Calculations on V_S in cesium thulium sulfide CsTmS2 (R-3m, No. 166) with DD-RSH-CAM (remark: further charges may be stable; 4f levels left out) yield a charge-state transition level (2+/+) referenced to the VBM of 2.45 eV, a charge-state transition level (2+/+) under the CBM of 1.23 eV, a charge-state transition level (+/0) referenced to the VBM of 3.37 eV and a charge-state transition level (+/0) under the CBM of 0.31 eV.
With Stillinger-Weber (force field), we obtain for ordered Hg0.125Zn0.875Te (P3m1, No. 156) a B0 of 50 GPa.